| Crystal | Symmetry | Functional | Result |
|---|---|---|---|
| CdZnS2 | Pmc21 | r2SCAN | powder d_eff 6.85 pm/V; maximum SHG coefficient d for parallel pump and harmonic polarizations 13.9 pm/V; Miller's delta 0.079 pm/V |
| BaGaAlO4 | C2 | r2SCAN | powder d_eff 0.82 pm/V; maximum SHG coefficient d for parallel pump and harmonic polarizations 1.32 pm/V; Miller's delta 0.098 pm/V |
| AlPSe4 | P-42c | r2SCAN | powder d_eff 24.0 pm/V; maximum SHG coefficient d for parallel pump and harmonic polarizations 32.8 pm/V; Miller's delta 0.280 pm/V |
| Sr2CaWO6 | Pmmn | r2SCAN | powder d_eff 0.00 pm/V; maximum SHG coefficient d for parallel pump and harmonic polarizations 0.00 pm/V |
| SrMg2Al2N4 | Cm | r2SCAN | powder d_eff 4.18 pm/V; maximum SHG coefficient d for parallel pump and harmonic polarizations 7.18 pm/V; Miller's delta 0.075 pm/V |
| aluminum orthotantalate | Pnc2 | r2SCAN | powder d_eff 1.36 pm/V; maximum SHG coefficient d for parallel pump and harmonic polarizations 2.51 pm/V; Miller's delta 0.037 pm/V |
| BaSr3Bi2O | I4mm | r2SCAN | powder d_eff 15.7 pm/V; maximum SHG coefficient d for parallel pump and harmonic polarizations 17.0 pm/V; Miller's delta 0.041 pm/V |
| HoNiSb | F-43m | r2SCAN | powder d_eff 171 pm/V; maximum SHG coefficient d for parallel pump and harmonic polarizations 234 pm/V; refractive index n 4.085; Miller's delta 0.044 pm/V |